When Y3Ru2Pd (space group P4/mmm) is calculated with r2SCAN, the Re εr at 633 nm wavelength is -3.5 and the Im(ε) at 633 nm is 13.

We ran r2SCAN on La₇Ru₂Ag₂ (space group Cmmm, orthorhombic) and found that its Re εr at 633 nm wavelength is 0.60 and its Im(ε) at 633 nm is 18.

We ran r2SCAN on Y3Si4 (space group Cmcm) and found that its Re εr at 633 nm wavelength is 0.32 and its Im(ε) at 633 nm is 22.

We ran r2SCAN+rVV10 on CaLaBi (space group I4/mmm, tetragonal) and found that its Re εr at 633 nm wavelength is 9.1 and its Im(ε) at 633 nm is 9.2.

We ran r2SCAN on Sr₅AgGa₂ (space group I4/mcm, tetragonal) and found that its Re εr at 633 nm wavelength is -5.5 and its Im(ε) at 633 nm is 14.

We ran r2SCAN+rVV10 on La₄Sb₂O (space group I4/mmm, tetragonal) and found that its Re εr at 633 nm wavelength is 3.5 and its Im(ε) at 633 nm is 8.9.

We ran r2SCAN on Ti2MoSi (space group P4/mmm) and found that its Re εr at 633 nm wavelength is 9.1 and its Im(ε) at 633 nm is 31.

We ran r2SCAN on La₅Ru₃In₂ (space group I2₁3, cubic) and found that its Re εr at 633 nm wavelength is 6.3 and its Im(ε) at 633 nm is 25.

When CePtAl (space group Pnma) is calculated with r2SCAN, the Re εr at 633 nm wavelength is -1.7 and the Im(ε) at 633 nm is 19.

When Sr₂Zn₃Al₄Ge (space group P4̄m2, tetragonal) is calculated with r2SCAN, the Re εr at 633 nm wavelength is -1.2 and the Im(ε) at 633 nm is 26.

When NiZrTe₂ (space group Cmce, orthorhombic) is calculated with r2SCAN+rVV10, the Re εr at 633 nm wavelength is 5.0 and the Im(ε) at 633 nm is 11.

We ran r2SCAN on VMo₁₄Cr (space group P4/mmm, tetragonal) and found that its Re εr at 633 nm wavelength is 0.58 and its Im(ε) at 633 nm is 32.

When BaCuAg (space group I4̄m2, tetragonal) is calculated with r2SCAN, the Re εr at 633 nm wavelength is -11 and the Im(ε) at 633 nm is 14.

We ran r2SCAN on NbCr₂Ni₉ (space group P4/mmm, tetragonal) and found that its Re εr at 633 nm wavelength is 1.5 and its Im(ε) at 633 nm is 41.

When Ru₅Rh (space group Amm2, orthorhombic) is calculated with r2SCAN, the Re εr at 633 nm wavelength is -0.74 and the Im(ε) at 633 nm is 54.

We ran r2SCAN on TmZnSn₂ (space group P4/nmm, tetragonal) and found that its Re εr at 633 nm wavelength is 4.8 and its Im(ε) at 633 nm is 25.